First-principles data

Al4HfC4 [P-3m1, #164] / r2SCAN meta-GGA / unit cell volume (18 atoms): 210.1 Å³
sinoite (disilicon dinitride oxide) / PET-MAD-S 1.6 (machine-learned potential) / cell volume (20 atoms): 238.1 Å³
Heusler AlHfNi2 / PET-OMATPES (a learned potential that was trained on r2SCAN), at its own relaxed structure and not DFT's / unit cell volume: 219.4 Å³ / number of atoms in the cell: 16
ZnCd3STe3 [R3m, #160] / HSE06 hybrid DFT / volume of the unit cell (hexagonal axes): 747.5 Å³ / number of formula units Z: 3
ScYN2 [P4/mmm] / GGA-PBEsol / unit cell volume: 51.34 Å³ / number of formula units Z: 1 / volume per atom: 12.83 Å³
Hf4Mg2CN [P-3m1, #164] / GGA-PBEsol / volume of the conventional unit cell: 139.5 Å³ / number of formula units Z: 1
Nb3B4Se [P-6m2] / r2SCAN meta-GGA / cell volume V (8 atoms): 89.92 Å³ / volume per atom: 11.24 Å³
BaCuInSi2 [I-4m2] / MS-B86bl / unit cell volume (Z = 2): 216.7 Å³ / volume per atom: 21.67 Å³